First-principles data

compound & space group & method & result \\
\hline
trigonal BaSbAsO$_{6}$ & P312 & DFT (r2SCAN) & unit cell volume 132.2 Å³; number of formula units Z 1 \\
CeBiO2Te & P21/m & DFT-PBEsol & unit cell volume (10 atoms) 219.4 Å³; volume per atom 21.94 Å³ \\
Nb4C3 & R-3m & PET-OMat-S (machine-learned potential) & unit-cell volume (hexagonal axes, 21 atoms) 267.2 Å³ \\
orthorhombic La$_{2}$Lu$_{3}$YMoSb$_{2}$ & Amm2 & DFT (r2SCAN) & unit-cell volume (18 atoms) 514.6 Å³ \\
Sc2MgZrB4N2 & R-3m & DFT (r2SCAN) & cell volume (hexagonal axes, 30 atoms) 317.7 Å³ \\
Hg3Se2S & Cc & r²SCAN+rVV10 & cell volume 667.4 Å³; number of atoms in the cell 24 \\
monoclinic Ag$_{3}$In$_{3}$BiSb & Pm & DFT (r2SCAN) & cell volume V (8 atoms) 197.7 Å³ \\
MgCdHf2Bi2 & Cmcm & DFT (r2SCAN) & conventional cell volume 587.1 Å³; number of atoms in the cell 24 \\